Computed values

compound	symmetry	system	functional	remark	E_vac − E_VBM [eV]
LaAgSeTe	R-3m	(11-20) surface, 4.7 Å film	HSE06	-	5.44
AgBiF₄	I4₁md, No. 109	(100) facet, 11.5 Å film	r2SCAN	-	5.94
Li₅O₅Ta	C2/m, No. 12	(110) facet, terminated by a half-occupied layer of O over Li, from the bulk band edges	r2SCAN	-	5.99
Cd₂MgSSe₂	Cmc2₁, No. 36	(110) facet, terminated by CdSe over CdSe, from the bulk band edges	HSE06	-	6.67
CSScY	R3m, No. 160	(112̄0) facet, 5.3 Å film	r²SCAN+D3(BJ)-ATM	-	3.28
CrF₂O₂	P2₁/c, No. 14	(100) facet, terminated by O over O and Cr, from the bulk band edges	r²SCAN+rVV10	-	9.15
AsCa₄OSb	I4mm, No. 107	(110) facet, terminated by a half-occupied layer of Ca over Ca₂SbAsO, from the bulk band edges	r2SCAN	-	2.62
tetragonal AuCsI₃ perovskite	-	(001) facet, terminated by a half-occupied layer of Cs over I, from the bulk band edges	r²SCAN+rVV10	-	4.81
CsF₄V	P2/c, No. 13	(010) facet, terminated by Cs over Cs and 4 F, from the bulk band edges	r²SCAN+U	-	3.58
ordered Sn₀.₇₅Ge₀.₂₅SSe	-	atomically thin sheet	SCAN+rVV10	-	6.27
Cl₄K₂Zn	Pna2₁, No. 33	(110) facet, terminated by 2 Cl over K, from the bulk band edges	HSE06	-	7.32
SrAu2SiSe4	I222	(100) surface, 6.6 Å film	PBEsol	-	5.56
CaF₆Mo	R3̄, No. 148	(0001) facet, terminated by a half-occupied layer of Ca over 3 F, from the bulk band edges	r²SCAN+U	-	7.70
Se₄SnZr	-	atomically thin sheet, +1% biaxial strain in its plane	r2SCAN	-	6.26
double perovskite O₆SbScSr₂	P2₁/c, No. 14	(101̄) facet, terminated by O over O and O, from the bulk band edges	HSE06	-	7.44
B₆GaO₁₈ScSr₆	R3̄, No. 148	(314̄2) facet, terminated by 2 O over Sr₂B₃O₄, from the bulk band edges	r2SCAN	-	6.02
LiO₂Tb	Pnma, No. 62	(100) facet, terminated by O over Tb, from the bulk band edges	r2SCAN	4f levels left out	6.81
normal spinel Mg₂O₄Ti	Fd3̄m, No. 227	(111) facet, terminated by a half-occupied layer of Mg over 4 O, from the bulk band edges	HSE06	-	5.91
OV	Pmmn, No. 59	(101) facet, terminated by OV over OV, from the bulk band edges	r²SCAN+U	-	2.23
Ho₂O₃	Ia3̄, No. 206	(111) facet, terminated by 3 O over 3 O and 3 O, from the bulk band edges	HSE06	4f levels left out	6.97
Cr₃O₈Rb	P3̄, No. 147	(0001) facet	r2SCAN	-	5.03
As₂InK₂Li	Cmce, No. 64	(110) facet, 9.9 Å film	HSEsol	-	3.80
SrGa2Se4	Cccm	(011) surface, ending in 2 Se over Ga, from the bulk band edges	HSE06	-	6.54
CaNi₄O₈	R3̄m, No. 166	(011̄2) facet, terminated by 2 O over CaNi₂, from the bulk band edges	HSE06	-	5.97